Calculated properties

- V2O5 (Pnma), interstitial H: HSE06 hybrid DFT transition level ε(+/0) measured from the VBM 2.71 eV, transition level ε(+/0) measured down from the CBM 0.85 eV